First-principles data

Within r²SCAN, TiGa2 [I41/amd, No. 141] is found to have an enthalpy of formation of -0.48 eV/atom. Within r2SCANh, LiYF4 [I41/a] is found to have an enthalpy of formation of -4.10 eV/atom. Within r2SCAN+U, FeIn(AsO4)2 [I-4m2, No. 119] is found to have an enthalpy of formation of -1.54 eV/atom. Ti2Ge [I4/mcm, No. 140] was studied in r²SCAN, where its enthalpy of formation equals -0.61 eV/atom.